Calculated properties

Sr2AgAs (Amm2) by r2SCAN+rVV10 => energy above hull 111 meV/atom, cohesive energy 3.36 eV/atom, states at Fermi level 0.08 per eV per atom, unenhanced Sommerfeld coefficient 0.76 mJ/(mol K²), density 5.13 g/cm³
TmZn₅ (P6₃/mmc, No. 194) by r²SCAN => energy above hull 11 meV/atom, states at Fermi level 0.24 per eV per atom, unenhanced Sommerfeld coefficient 3.48 mJ/(mol K²), density 8.43 g/cm³
Ce₅Cu₁₉P₁₂ (P31m, No. 157) by r²SCAN => energy above hull 20 meV/atom, cohesive energy 4.34 eV/atom, states at Fermi level 0.48 per eV per atom, unenhanced Sommerfeld coefficient 41.0 mJ/(mol K²), density 6.95 g/cm³
Th₆AsP₂S₃ (C2/m, No. 12) by r²SCAN => energy above hull 6 meV/atom, cohesive energy 6.39 eV/atom, states at Fermi level 0.55 per eV per atom, unenhanced Sommerfeld coefficient 15.5 mJ/(mol K²), density 9.11 g/cm³, formation energy with spin-orbit coupling -1.871 eV/atom
Y₄Ni₃Pt (Pmm2, No. 25) by r²SCAN => energy above hull 5 meV/atom, cohesive energy 5.13 eV/atom, states at Fermi level 0.73 per eV per atom, unenhanced Sommerfeld coefficient 13.76 mJ/(mol K²), density 7.30 g/cm³, formation energy with spin-orbit coupling -0.610 eV/atom
YIr₂Al₅ (Immm, No. 71) by r²SCAN => energy above hull 140 meV/atom, cohesive energy 5.35 eV/atom, states at Fermi level 0.43 per eV per atom, unenhanced Sommerfeld coefficient 8.16 mJ/(mol K²), density 7.15 g/cm³, formation energy with spin-orbit coupling -0.805 eV/atom
VSI (P2₁/m, No. 11) by r2SCAN+rVV10 => energy above hull 43 meV/atom, cohesive energy 4.12 eV/atom, states at Fermi level 0.27 per eV per atom, unenhanced Sommerfeld coefficient 1.89 mJ/(mol K²), density 4.56 g/cm³, formation energy with spin-orbit coupling -0.961 eV/atom
TeSe₂ (Cmmm, No. 65) by r2SCAN+rVV10 => energy above hull 97 meV/atom, cohesive energy 2.55 eV/atom, states at Fermi level 0.16 per eV per atom, unenhanced Sommerfeld coefficient 1.14 mJ/(mol K²), density 5.12 g/cm³, formation energy with spin-orbit coupling 0.083 eV/atom
Au₄In₂AlSn₃ (P3m1, No. 156) by r²SCAN => energy above hull 39 meV/atom, cohesive energy 3.38 eV/atom, states at Fermi level 0.32 per eV per atom, unenhanced Sommerfeld coefficient 7.5 mJ/(mol K²), density 10.19 g/cm³, formation energy with spin-orbit coupling -0.213 eV/atom
Cu₂MnSbO₄ (P3̄m1, No. 164) by r2SCAN+U => energy above hull 335 meV/atom, states at Fermi level 0.27 per eV per atom, unenhanced Sommerfeld coefficient 5.04 mJ/(mol K²), density 5.51 g/cm³, formation energy with spin-orbit coupling -1.041 eV/atom
La₄P₂Cl₃ (P3̄m1, No. 164) by r2SCAN+rVV10 => energy above hull 7 meV/atom, cohesive energy 5.30 eV/atom, states at Fermi level 0.43 per eV per atom, unenhanced Sommerfeld coefficient 9.18 mJ/(mol K²), density 4.81 g/cm³
BaSc2S3 (P-3m1) by r²SCAN => energy above hull 89 meV/atom, cohesive energy 5.29 eV/atom, states at Fermi level 0.45 per eV per atom, unenhanced Sommerfeld coefficient 6.30 mJ/(mol K²), density 4.17 g/cm³
Mg₂Ni₅ZnB₂ (P4/mbm, No. 127) by r²SCAN => energy above hull 0.0 meV/atom, cohesive energy 4.39 eV/atom, states at Fermi level 0.42 per eV per atom, unenhanced Sommerfeld coefficient 9.9 mJ/(mol K²), density 6.57 g/cm³
MnP₃ (Pnma, No. 62) by r²SCAN => energy above hull 34 meV/atom, cohesive energy 3.69 eV/atom, states at Fermi level 0.40 per eV per atom, unenhanced Sommerfeld coefficient 3.80 mJ/(mol K²), density 4.18 g/cm³
Mn₁₃Si₂ (P1̄, No. 2) by r²SCAN => energy above hull 80 meV/atom, cohesive energy 3.49 eV/atom, states at Fermi level 0.64 per eV per atom, unenhanced Sommerfeld coefficient 22.8 mJ/(mol K²), density 6.50 g/cm³
Pd₄SnTe₅ (C2/m, No. 12) by r2SCAN+rVV10 => energy above hull 100 meV/atom, cohesive energy 3.68 eV/atom, states at Fermi level 0.44 per eV per atom, unenhanced Sommerfeld coefficient 10.4 mJ/(mol K²), density 7.89 g/cm³, formation energy with spin-orbit coupling -0.301 eV/atom
Y₂Cu₂Ga (Cmmm, No. 65) by r²SCAN => energy above hull 34 meV/atom, cohesive energy 4.19 eV/atom, states at Fermi level 0.56 per eV per atom, unenhanced Sommerfeld coefficient 6.60 mJ/(mol K²), density 6.27 g/cm³
La₆Co₂Al (Immm, No. 71) by r²SCAN => energy above hull 28 meV/atom, cohesive energy 4.20 eV/atom, states at Fermi level 0.88 per eV per atom, unenhanced Sommerfeld coefficient 18.72 mJ/(mol K²), density 6.37 g/cm³
La3RuSi2 (Pnma) by r²SCAN => energy above hull 44 meV/atom, cohesive energy 5.26 eV/atom, states at Fermi level 0.66 per eV per atom, unenhanced Sommerfeld coefficient 9.42 mJ/(mol K²), density 6.11 g/cm³
SrHfAs₂ (R3m, No. 160) by r2SCAN+rVV10 => energy above hull 75 meV/atom, cohesive energy 4.95 eV/atom, states at Fermi level 0.13 per eV per atom, unenhanced Sommerfeld coefficient 1.20 mJ/(mol K²), density 7.01 g/cm³, formation energy with spin-orbit coupling -1.264 eV/atom
La₆Sc₂Mg (C2/m, No. 12) by r²SCAN => energy above hull 63 meV/atom, cohesive energy 3.68 eV/atom, states at Fermi level 1.27 per eV per atom, unenhanced Sommerfeld coefficient 27.00 mJ/(mol K²), density 5.34 g/cm³
Ba₂NiRuO₆ (R3̄m, No. 166) by r2SCAN+U => energy above hull 31 meV/atom, states at Fermi level 0.64 per eV per atom, unenhanced Sommerfeld coefficient 15.0 mJ/(mol K²), density 6.56 g/cm³
BaIrZn2Sn (P4/mmm) by r²SCAN => energy above hull 124 meV/atom, cohesive energy 3.46 eV/atom, states at Fermi level 0.58 per eV per atom, unenhanced Sommerfeld coefficient 6.80 mJ/(mol K²), density 7.79 g/cm³, formation energy with spin-orbit coupling -0.388 eV/atom
La₂ZrPd₉ (P4/mmm, No. 123) by r²SCAN => energy above hull 4 meV/atom, cohesive energy 5.03 eV/atom, states at Fermi level 0.22 per eV per atom, unenhanced Sommerfeld coefficient 6.2 mJ/(mol K²), density 10.4 g/cm³
BaScP (P4/nmm, No. 129) by r2SCAN+rVV10 => energy above hull 41 meV/atom, cohesive energy 4.44 eV/atom, states at Fermi level 0.63 per eV per atom, unenhanced Sommerfeld coefficient 4.47 mJ/(mol K²), density 3.78 g/cm³
PuRhH5 (Immm) by r²SCAN => energy above hull 0.0 meV/atom, cohesive energy 3.35 eV/atom, states at Fermi level 0.31 per eV per atom, unenhanced Sommerfeld coefficient 5.18 mJ/(mol K²), density 9.23 g/cm³, formation energy with spin-orbit coupling -0.426 eV/atom
Y₂Cu₂Au (P4/mbm, No. 127) by r²SCAN => energy above hull 85 meV/atom, cohesive energy 4.34 eV/atom, states at Fermi level 0.78 per eV per atom, unenhanced Sommerfeld coefficient 9.20 mJ/(mol K²), density 8.41 g/cm³, formation energy with spin-orbit coupling -0.456 eV/atom
TaNiSe3 (Ama2) by r2SCAN+rVV10 => energy above hull 102 meV/atom, cohesive energy 4.91 eV/atom, states at Fermi level 0.49 per eV per atom, unenhanced Sommerfeld coefficient 5.80 mJ/(mol K²), density 7.04 g/cm³, formation energy with spin-orbit coupling -0.637 eV/atom
CrIr₃ (Pmmn, No. 59) by r²SCAN => energy above hull 66 meV/atom, cohesive energy 6.40 eV/atom, states at Fermi level 0.89 per eV per atom, unenhanced Sommerfeld coefficient 8.40 mJ/(mol K²), density 18.99 g/cm³, formation energy with spin-orbit coupling -0.187 eV/atom
LaCuON (P4/nmm, No. 129) by r²SCAN => energy above hull 382 meV/atom, cohesive energy 5.28 eV/atom, states at Fermi level 0.12 per eV per atom, unenhanced Sommerfeld coefficient 1.16 mJ/(mol K²), density 6.70 g/cm³
Y₂Pt₉Sn (P4/mmm, No. 123) by r²SCAN => energy above hull 0.0 meV/atom, cohesive energy 6.05 eV/atom, states at Fermi level 0.56 per eV per atom, unenhanced Sommerfeld coefficient 15.7 mJ/(mol K²), density 16.81 g/cm³, formation energy with spin-orbit coupling -0.791 eV/atom
Cr₄Rh₇Pt (P1̄, No. 2) by r²SCAN => energy above hull 83 meV/atom, cohesive energy 4.93 eV/atom, states at Fermi level 0.85 per eV per atom, unenhanced Sommerfeld coefficient 24.0 mJ/(mol K²), density 11.31 g/cm³, formation energy with spin-orbit coupling -0.124 eV/atom